Simulation summary

With r2SCAN meta-GGA, we obtain for cubic LiAg2Ge (Fm-3m) a unit-cell volume (Z = 4) of 257.2 Å³. With r2SCAN meta-GGA, we obtain for hexagonal ScZr (P-6m2) a unit cell volume (2 atoms) of 47.92 Å³. Calculations on hexagonal Cr3Mn3Bi2 (P-6m2) with MACE-MPA-0 (machine-learned potential) yield a volume of the conventional unit cell of 133.2 Å³, a number of formula units Z of 1 and a volume per atom of 16.65 Å³. With DFT (PBEsol), we obtain for orthorhombic Pt5NiSi3 (Amm2) a volume of the conventional unit cell of 248.7 Å³ and a number of formula units Z of 2.